Within r2SCAN, for the best-conducting or the mean polarisation, orthorhombic Nb7B4C4 (Immm) (remark: above a zero of ε1 at 1.02 eV that is too damped to count) is found to have a first plasmon energy Ep (best-conducting or mean polarisation) of 23.23 eV.
Al_Si in monoclinic barium magnesium disilicate was studied in hybrid DFT (HSE06) (remark: further charges may be stable), where its transition level ε(0/+) measured from the VBM equals 0.74 eV, its transition level ε(0/+) measured down from the CBM equals 5.51 eV, its transition level ε(-/0) measured from the VBM equals 1.11 eV and its transition level ε(-/0) measured down from the CBM equals 5.14 eV.
Within r2SCAN+rVV10, rhombohedral CrHf3Se8 (R-3m) (evaluated at temperature T = 300 K) is found to have a third- to second-order force ratio F3/F2 in percent at classical thermal displacements of 19, a Γ_4ph as a percentage of Γ_total for heat-carrying phonons of 6 and a coherence contribution to lattice thermal conductivity in percent of 2.
Within r2SCAN+rVV10, monoclinic C24H26Cl2N4O12 (P2/c) is found to have a C44 of 10.0 GPa, a C55 of 23.3 GPa, a C66 of 11.5 GPa, a C15 of 19.5 GPa, a C25 of -1.5 GPa and a C35 of 18.1 GPa.
Within r2SCAN+rVV10, monoclinic Ba2ZnSi2S7 (C2/c) is found to have a √⟨u²⟩ per Cartesian component for Ba at 298 K of 0.116 Å, a √⟨u²⟩ per Cartesian component for Zn at 298 K of 0.108 Å, a √⟨u²⟩ per Cartesian component for Si at 298 K of 0.095 Å and a √⟨u²⟩ per Cartesian component for S at 298 K of 0.111 Å.
Within r2SCAN+SOC, tetragonal V7Ge (I4/mmm) (remark: doubtful: it includes the strain energy of another functional's geometry) is found to have a heat of formation of -0.1 eV/atom.
rhombohedral Rb3NbSeTe3 (R3m) (ε_biax = +1.2% in the (0001) plane) was studied in DFT (PBEsol) (remark: doubtful), where its average high-frequency dielectric constant equals 5.085 and its static refractive index n(0) averaged over directions equals 2.255.
hexagonal BaPd (P6_3/mmc) was studied in DFT (r2SCAN), where its orbital-resolved DOS at EF for Ba 5d (eV⁻¹ per Ba atom) equals 0.30 and its orbital-resolved DOS at EF for Pd 4d (eV⁻¹ per Pd atom) equals 0.036.
Within HSE06 with spin–orbit coupling, n-type conduction in molybdomenite (lead selenite) is found to have a peak relaxation-time-normalized power factor at room temperature of 3.8 ×10¹⁰ W/(m K² s), a peak relaxation-time-normalized power factor at 600 K of 9.6 ×10¹⁰ W/(m K² s) and a peak relaxation-time-normalized power factor at 900 K of 19 ×10¹⁰ W/(m K² s).
Within DFT (r2SCAN), BaIn3 (Cmcm) is found to have a volume of 31 A^3/atom.
Within r2SCAN with spin–orbit coupling, MnCoAl2 (P4/mmm) is found to have a μ₀M_spin of 0.60 T.
Within DFT (r2SCAN), tetragonal MgAs2 (I4_122) (evaluated at temperature T = 300 K) is found to have a κL along a in a single 100 nm grain of 3.3 W/m·K, a b-axis lattice thermal conductivity of a single 100 nm grain of 3.3 W/m·K and a phonon thermal conductivity in the c direction inside one 100 nm grain of 5.8 W/m·K.
Within DFT (r2SCAN), Mn3PtN antiperovskite is found to have a DOS at EF with SOC of 0.35 per eV per atom and a cohesion energy calculated with SO coupling of 4.57 eV/atom.
Within hybrid DFT (HSE06), monoclinic C7H6Br2N4Zn (P2_1/c) is found to have a calculated minimum direct band gap of 4.23 eV and a calculated band gap with SOC of 4.16 eV.
Within r2SCAN+U, triclinic Ca2NiSbO6 (P-1) is found to have a bulk modulus B of 150 GPa.
Within DFT (r2SCAN), cubic LiRuGa2 (Fm-3m) is found to have an avg. Bader charge (Li) of 0.85 e, an avg. Bader charge (Ru) of -1.11 e and an avg. Bader charge (Ga) of 0.13 e.